DFT results

1. La3AuIn2 [P4/mmm]: PBEsol cell volume (6 atoms) 168.8 Å³, volume per atom 28.14 Å³
2. Mg4Hg6Te3S5Se2 [C2]: HSE06 cell volume 1124 Å³, number of atoms in the cell 40